{"compound": "orthorhombic RaMn3(PO4)3", "space_group": "#74", "method": "r2SCAN+U", "E_above_hull [meV/atom]": 0.0, "D_calc [g/cm3]": 4.50, "ΔH_f (incl. SOC) [eV atom⁻¹]": -2.593}
{"compound": "monoclinic Ce2AtBr5", "space_group": "#6", "method": "r2SCAN+U", "E_above_hull [meV/atom]": 9, "D_calc [g/cm3]": 5.24}